DFT results

DFT (LDA) run on Y2SeS2 [C2/c, #15] (remark: doubtful) finished: hole effective mass mh* harmonically averaged over directions = 0.908 m_e
HSE06+D3(BJ) run on CBr4N2S3 [Pna2_1, #33] (remark: doubtful) finished: hole effective mass mh* harmonically averaged over directions = 2.741 m_e
DFT-r2SCAN run on Al2GaP2N [Imm2, #44] finished: hole effective mass mh* harmonically averaged over directions = 0.353 m_e
r2SCAN+D3(BJ) run on Sn2ZrS2Se4 [C2/m, #12] (remark: doubtful) finished: hole effective mass mh* harmonically averaged over directions = 0.391 m_e
PBEsol+D3(BJ) run on C4H10N2O2 [Pnma, #62], +0.8% biaxial strain parallel to (100) finished: hole effective mass mh* harmonically averaged over directions = 3.116 m_e
TASK run on CaBa2Te3 [P-3m1, #164] finished: hole effective mass mh* harmonically averaged over directions = 0.492 m_e
DFT-r2SCAN run on AlGa2In4P7 [R3m, #160], ε_[1-100] = -0.5%, uniaxial finished: hole effective mass mh* harmonically averaged over directions = 0.241 m_e, energy difference ΔE with respect to the unstrained lattice = 0.213 meV/atom, stress along the uniaxial loading direction (positive for tension) = -0.544 GPa
DFT-PBEsol run on ZnSn3O4 [Pm, #6] finished: hole effective mass mh* harmonically averaged over directions = 1.463 m_e
WC run on Ge4STe3 [R3m, #160] (remark: doubtful: the gap is so narrow that the bands may be inverted) finished: hole effective mass mh* harmonically averaged over directions = 0.084 m_e
DFT-r2SCAN run on CaNa2SiSTe3 [Cm] finished: hole effective mass mh* harmonically averaged over directions = 0.561 m_e
r2SCAN+D3(BJ) run on WSSe [Pmma, #51], freestanding sheet, layer count 4 finished: hole effective mass mh* harmonically averaged over directions = 0.789 m_e
mBEEF run on Mg2KCsSbAs [Imm2, #44] finished: hole effective mass mh* harmonically averaged over directions = 0.627 m_e, CsKMg2Sb2–CsKMg2As2 mixing energy (P4mm endmembers as reference) = 8.754 meV/atom
DFT-r2SCAN run on CuNaS [F-43m, #216] finished: hole effective mass mh* harmonically averaged over directions = 0.459 m_e
DFT-PBEsol run on HgMgTe2 [Pmn2_1, #31], ε_[010] = +1.5%, uniaxial finished: hole effective mass mh* harmonically averaged over directions = 0.185 m_e, energy difference ΔE with respect to the unstrained lattice = 0.783 meV/atom, stress along the uniaxial loading direction (positive for tension) = 0.516 GPa
LAK run on SnMg2SiAs4 [I-4, #82] finished: hole effective mass mh* harmonically averaged over directions = 0.328 m_e
DFT-r2SCAN run on CuScBaSe3 [Cmcm, #63], ε_[100] = -3%, uniaxial finished: hole effective mass mh* harmonically averaged over directions = 0.458 m_e, energy difference ΔE with respect to the unstrained lattice = 6.952 meV/atom, stress along the uniaxial loading direction (positive for tension) = -3.048 GPa